Within GGA-PBEsol, ScMg5 [Cm, monoclinic] (P = 1 GPa) is found to have an a of 11.87 Å, a unit-cell parameter b of 3.219 Å, a lattice parameter c of 7.245 Å, a density of 2.072 g cm⁻³, a ⟨d_NN⟩ of 3.099 Å and a Mg-site bond length averaged over the 12 nearest neighbours of 3.159 Å.
CuOsO3 [I4122] was studied in r2SCANh, where its formation enthalpy equals -0.69 eV per atom.
Within r2SCAN + spin-orbit coupling, conduction electrons in orthorhombic tin(II) tungstate is found to have a S at carrier concentration 1e+18 cm⁻³ and T = 900 K of -720 μV K⁻¹, a S at carrier concentration 1e+19 cm⁻³ and T = 900 K of -528 μV K⁻¹, a S at carrier concentration 1e+20 cm⁻³ and T = 900 K of -330 μV K⁻¹ and a S at carrier concentration 1e+21 cm⁻³ and T = 900 K of -137 μV K⁻¹.
Within r2SCAN+rVV10, Au2SnTe [P21/m] is found to have a ρλ product along the least favorable axis of 149 ×10⁻¹⁶ Ω m².
Within HSE, CsRb2PuCl5 [Immm, orthorhombic] is found to have a theoretical electronic band gap of 0.73 eV.
Ti2Ir3In2 [R-3m] was studied in PBEsol + spin-orbit coupling, where its phonon energy at 50% accumulation of the 77 K electrical resistivity equals 13 meV.
Within r2SCAN+rVV10, Ba3GaBi [C2/m, monoclinic] is found to have an elastic shear modulus of 9.8 GPa, an elastic modulus (E) of 25.5 GPa, a Poisson coefficient of 0.29, a density of 5.48 g cm⁻³, an inverse volume compressibility of 19.7 GPa and a universal elastic anisotropy index of 0.85.
Li2HPS4 [P1, triclinic] was studied in r²SCAN, where its theoretical direct band gap equals 3.001 eV.
Li6Co2O7 [P-1, triclinic] was studied in r2SCAN+U, where its zz component of the Co electric-field-gradient tensor in its principal axis system equals -13.6 ×10²¹ V/m², its EFG asymmetry (Co) equals 0.14, its modulus of the cobalt nuclear quadrupole coupling e²Qq/h equals 138 MHz and its highest-frequency Co NQR line equals 29.5 MHz.
Within r²SCAN, the S 2p XPS peak of ordered ZnSe0.875S0.125 [F-43m, cubic] (reference: 2H-TaS2, in space group 194) is found to have a core-level binding energy referenced to the VBM of 161.32 eV, a core-level ΔE_b of 0.51 eV, a ΔBE (initial-state contribution) of -0.11 eV and a BE shift due to core-hole screening of 0.62 eV.
Y5PtIn4 [P4/mmm, tetragonal] was studied in r²SCAN, where its nearest-neighbour bond length d(Y–Pt) equals 3.00 Å and its nearest-neighbour bond length d(Y–In) equals 3.27 Å.
CsK2VF6 [P21/c, monoclinic] was studied in r2SCAN+U, where its per-atom electron population of the occupied Cs(5p) states equals 5.9, its centre of gravity of the occupied Cs 5p states with respect to the top of the valence band equals -8.21 eV, its per-atom electron population of the occupied K(3p) states equals 6.0, its centre of gravity of the occupied K 3p states with respect to the top of the valence band equals -13.04 eV, its per-atom electron population of the occupied V(3d) states equals 2.9 and its centre of gravity of the occupied V 3d states with respect to the top of the valence band equals -2.31 eV.